[DFT (PBEsol)] In3La9N2 (#164): current weighted mean free path at 300 K = 4.3 nm, currents spin polarisation towards the majority = -3 %